compound, space group, functional, remark, result
MnO₅Zr₂, Cmcm, PBE+U, -, magnetic moment 0.00 μB/formula unit
Ge₂O₆SrZn, Cm, HSE06, -, magnetic moment per formula unit 0.00 μB
YBeSiN3, Cc, r2SCAN, -, magnetic moment 0.00 μB/formula unit
FeGa₂Se₄, I4̄, r2SCAN, other calculations of this phase find no net moment, net moment per formula unit 4.00 μB